Simulation summary

| formula | space group | system | method | remark | volume per atom [Å^3/atom] |
|---|---|---|---|---|---|
| Sn2Se3S | C2 | - | r2SCAN+rVV10 | doubtful: it relaxed to a cell whose proportions differ from the given one's by over 8% | 29.7 |
| Ti0.75Zr0.25B2 | P6/mmm | random alloy | r²SCAN | - | 9.0 |